Bi4Te5Se [P2/m] by rev-vdW-DF2 -> volume of the unit cell (10 atoms) 339.4 Å³